Calculated properties

[r2SCAN + spin-orbit coupling] C15 PrPt2, electrons as charge carriers (remark: The undoped crystal's own electrons and holes change the coefficient by 10 μV/K or more up to 10²¹ per cm³ at 300 K, up to 10²¹ at 600 K and up to 10²¹ at 900 K, and the second set's often at heavier doping and lower temperature too. Those values, of which some even have their sign reversed, hang on the overlap, and on giving electrons and holes the same relaxation time): Seebeck coefficient at 900 K (doping 1e+18 per cm³) = 37 μV/K, Seebeck coefficient at 900 K (doping 1e+19 per cm³) = 37 μV/K, Seebeck coefficient at 900 K (doping 1e+20 per cm³) = 37 μV/K, Seebeck coefficient at 900 K (doping 1e+21 per cm³) = 30 μV/K
[r2SCAN + spin-orbit coupling] C9H9Br2CuN2 (C2/m), electrons (remark: The undoped crystal's own electrons and holes change the coefficient by 10 μV/K or more up to 10¹⁹ per cm³ at 300 K, up to 10²⁰ at 600 K and up to 10²¹ at 900 K, and the second set's often at heavier doping and lower temperature too. Those values hang on the gap, and on giving electrons and holes the same relaxation time. r2SCAN usually makes a gap too narrow. HSE06 gives these bands a gap of 1.19 eV): Seebeck coefficient at 900 K (doping 1e+18 per cm³) = -113 μV/K, Seebeck coefficient at 900 K (doping 1e+19 per cm³) = -114 μV/K, Seebeck coefficient at 900 K (doping 1e+20 per cm³) = -131 μV/K, Seebeck coefficient at 900 K (doping 1e+21 per cm³) = -137 μV/K
[r2SCAN + spin-orbit coupling] rhombohedral Ba4HfO6 (R-3c), electrons as charge carriers: Seebeck coefficient at 900 K (doping 1e+18 per cm³) = -765 μV/K, Seebeck coefficient at 900 K (doping 1e+19 per cm³) = -567 μV/K, Seebeck coefficient at 900 K (doping 1e+20 per cm³) = -369 μV/K, Seebeck coefficient at 900 K (doping 1e+21 per cm³) = -174 μV/K
[r2SCAN + spin-orbit coupling] wurtzite MgSe (P63mc), p-type transport: Seebeck coefficient at 900 K (doping 1e+18 per cm³) = 749 μV/K, Seebeck coefficient at 900 K (doping 1e+19 per cm³) = 551 μV/K, Seebeck coefficient at 900 K (doping 1e+20 per cm³) = 356 μV/K, Seebeck coefficient at 900 K (doping 1e+21 per cm³) = 181 μV/K
[HSE06 + spin-orbit coupling] tetragonal BiOI (P4/nmm), holes: Seebeck coefficient at 900 K (doping 1e+18 per cm³) = 807 μV/K, Seebeck coefficient at 900 K (doping 1e+19 per cm³) = 609 μV/K, Seebeck coefficient at 900 K (doping 1e+20 per cm³) = 411 μV/K, Seebeck coefficient at 900 K (doping 1e+21 per cm³) = 216 μV/K
[HSE06 + spin-orbit coupling] CsBi2Br7 (P-1), electrons: Seebeck coefficient at 900 K (doping 1e+18 per cm³) = -719 μV/K, Seebeck coefficient at 900 K (doping 1e+19 per cm³) = -521 μV/K, Seebeck coefficient at 900 K (doping 1e+20 per cm³) = -321 μV/K, Seebeck coefficient at 900 K (doping 1e+21 per cm³) = -107 μV/K
[r2SCAN + spin-orbit coupling] trigonal Y6Ge3S14 (P3), electrons as charge carriers: Seebeck coefficient at 900 K (doping 1e+18 per cm³) = -706 μV/K, Seebeck coefficient at 900 K (doping 1e+19 per cm³) = -510 μV/K, Seebeck coefficient at 900 K (doping 1e+20 per cm³) = -313 μV/K, Seebeck coefficient at 900 K (doping 1e+21 per cm³) = -124 μV/K
[r2SCAN + spin-orbit coupling] orthorhombic CaZrO3 (Cmcm), p-type transport: Seebeck coefficient at 900 K (doping 1e+18 per cm³) = 882 μV/K, Seebeck coefficient at 900 K (doping 1e+19 per cm³) = 684 μV/K, Seebeck coefficient at 900 K (doping 1e+20 per cm³) = 486 μV/K, Seebeck coefficient at 900 K (doping 1e+21 per cm³) = 290 μV/K
[r2SCAN + spin-orbit coupling] orthorhombic MgSeO3 (Pnma), p-type transport: Seebeck coefficient at 900 K (doping 1e+18 per cm³) = 797 μV/K, Seebeck coefficient at 900 K (doping 1e+19 per cm³) = 599 μV/K, Seebeck coefficient at 900 K (doping 1e+20 per cm³) = 401 μV/K, Seebeck coefficient at 900 K (doping 1e+21 per cm³) = 207 μV/K
[r2SCAN + spin-orbit coupling] tetragonal ordered MgTe0.5S0.5 (I-42d), electrons as charge carriers: Seebeck coefficient at 900 K (doping 1e+18 per cm³) = -608 μV/K, Seebeck coefficient at 900 K (doping 1e+19 per cm³) = -412 μV/K, Seebeck coefficient at 900 K (doping 1e+20 per cm³) = -228 μV/K, Seebeck coefficient at 900 K (doping 1e+21 per cm³) = -79 μV/K
[r2SCAN + spin-orbit coupling] monoclinic Ba2SnTe2S2 (P21/m), p-type transport (remark: The undoped crystal's own electrons and holes change the coefficient by 10 μV/K or more up to 10¹⁸ per cm³ at 900 K, and the second set's often at heavier doping and lower temperature too. Those values hang on the gap, and on giving electrons and holes the same relaxation time. r2SCAN usually makes a gap too narrow. HSE06 gives these bands a gap of 1.30 eV): Seebeck coefficient at 900 K (doping 1e+18 per cm³) = 487 μV/K, Seebeck coefficient at 900 K (doping 1e+19 per cm³) = 395 μV/K, Seebeck coefficient at 900 K (doping 1e+20 per cm³) = 209 μV/K, Seebeck coefficient at 900 K (doping 1e+21 per cm³) = 68 μV/K
[r2SCAN + spin-orbit coupling] rhombohedral CaBi2HfO6 (R3), p-type transport (remark: The holes are so heavy that they may hop rather than move in bands, which the calculation assumes): Seebeck coefficient at 900 K (doping 1e+18 per cm³) = 863 μV/K, Seebeck coefficient at 900 K (doping 1e+19 per cm³) = 664 μV/K, Seebeck coefficient at 900 K (doping 1e+20 per cm³) = 466 μV/K, Seebeck coefficient at 900 K (doping 1e+21 per cm³) = 268 μV/K
[HSE06 + spin-orbit coupling] cubic Cs3Bi (Fm-3m), p-type transport: Seebeck coefficient at 900 K (doping 1e+18 per cm³) = -140 μV/K, Seebeck coefficient at 900 K (doping 1e+19 per cm³) = 363 μV/K, Seebeck coefficient at 900 K (doping 1e+20 per cm³) = 295 μV/K, Seebeck coefficient at 900 K (doping 1e+21 per cm³) = 116 μV/K
[r2SCAN + spin-orbit coupling] HgTeO3 (P-1), electrons: Seebeck coefficient at 900 K (doping 1e+18 per cm³) = -712 μV/K, Seebeck coefficient at 900 K (doping 1e+19 per cm³) = -514 μV/K, Seebeck coefficient at 900 K (doping 1e+20 per cm³) = -318 μV/K, Seebeck coefficient at 900 K (doping 1e+21 per cm³) = -132 μV/K
[HSE06 + spin-orbit coupling] monoclinic Ag2As3 (C2/m), electrons as charge carriers: Seebeck coefficient at 900 K (doping 1e+18 per cm³) = -323 μV/K, Seebeck coefficient at 900 K (doping 1e+19 per cm³) = -402 μV/K, Seebeck coefficient at 900 K (doping 1e+20 per cm³) = -225 μV/K, Seebeck coefficient at 900 K (doping 1e+21 per cm³) = -69 μV/K
[HSE06 + spin-orbit coupling] orthorhombic ZrNiGe (Pnma), p-type transport: Seebeck coefficient at 900 K (doping 1e+18 per cm³) = -37 μV/K, Seebeck coefficient at 900 K (doping 1e+19 per cm³) = -37 μV/K, Seebeck coefficient at 900 K (doping 1e+20 per cm³) = -29 μV/K, Seebeck coefficient at 900 K (doping 1e+21 per cm³) = 34 μV/K
[r2SCAN + spin-orbit coupling] Hg2CdSe2S (Cmc21), holes (remark: The undoped crystal's own electrons and holes change the coefficient by 10 μV/K or more up to 10¹⁹ per cm³ at 300 K, up to 10¹⁹ at 600 K and up to 10²⁰ at 900 K, and the second set's often at heavier doping and lower temperature too. Those values, of which some even have their sign reversed, hang on the gap, and on giving electrons and holes the same relaxation time. r2SCAN usually makes a gap too narrow. HSE06 gives these bands a gap of 0.54 eV): Seebeck coefficient at 900 K (doping 1e+18 per cm³) = -90 μV/K, Seebeck coefficient at 900 K (doping 1e+19 per cm³) = -26 μV/K, Seebeck coefficient at 900 K (doping 1e+20 per cm³) = 249 μV/K, Seebeck coefficient at 900 K (doping 1e+21 per cm³) = 132 μV/K
[HSE06 + spin-orbit coupling] cubic Rb2SnI6, electrons as charge carriers: Seebeck coefficient at 900 K (doping 1e+18 per cm³) = -252 μV/K, Seebeck coefficient at 900 K (doping 1e+19 per cm³) = -265 μV/K, Seebeck coefficient at 900 K (doping 1e+20 per cm³) = -114 μV/K
[HSE06 + spin-orbit coupling] Ba2MgC6O6N6 (R-3), holes (remark: The holes are so heavy that they may hop rather than move in bands, which the calculation assumes): Seebeck coefficient at 900 K (doping 1e+18 per cm³) = 846 μV/K, Seebeck coefficient at 900 K (doping 1e+19 per cm³) = 648 μV/K, Seebeck coefficient at 900 K (doping 1e+20 per cm³) = 450 μV/K, Seebeck coefficient at 900 K (doping 1e+21 per cm³) = 250 μV/K
[r2SCAN + spin-orbit coupling] tetragonal LaZn2PN4 (I-42m), electrons as charge carriers: Seebeck coefficient at 900 K (doping 1e+18 per cm³) = -502 μV/K, Seebeck coefficient at 900 K (doping 1e+19 per cm³) = -307 μV/K, Seebeck coefficient at 900 K (doping 1e+20 per cm³) = -135 μV/K
[r2SCAN + spin-orbit coupling] rhombohedral NaHoS2 (R-3m), electrons as charge carriers: Seebeck coefficient at 900 K (doping 1e+18 per cm³) = -680 μV/K, Seebeck coefficient at 900 K (doping 1e+19 per cm³) = -482 μV/K, Seebeck coefficient at 900 K (doping 1e+20 per cm³) = -288 μV/K, Seebeck coefficient at 900 K (doping 1e+21 per cm³) = -119 μV/K
[HSE06 + spin-orbit coupling] monoclinic Y2ZnTiO6 (P21/c), electrons as charge carriers: Seebeck coefficient at 900 K (doping 1e+18 per cm³) = -765 μV/K, Seebeck coefficient at 900 K (doping 1e+19 per cm³) = -566 μV/K, Seebeck coefficient at 900 K (doping 1e+20 per cm³) = -370 μV/K, Seebeck coefficient at 900 K (doping 1e+21 per cm³) = -188 μV/K
[HSE06 + spin-orbit coupling] monoclinic Ga3PTe3 (Cm), p-type transport: Seebeck coefficient at 900 K (doping 1e+18 per cm³) = -112 μV/K, Seebeck coefficient at 900 K (doping 1e+19 per cm³) = 194 μV/K, Seebeck coefficient at 900 K (doping 1e+20 per cm³) = 226 μV/K, Seebeck coefficient at 900 K (doping 1e+21 per cm³) = 64 μV/K
[HSE06 + spin-orbit coupling] yavapaiite-type BaGe(PO4)2 (C2/m), electrons: Seebeck coefficient at 900 K (doping 1e+18 per cm³) = -627 μV/K, Seebeck coefficient at 900 K (doping 1e+19 per cm³) = -430 μV/K, Seebeck coefficient at 900 K (doping 1e+20 per cm³) = -248 μV/K, Seebeck coefficient at 900 K (doping 1e+21 per cm³) = -117 μV/K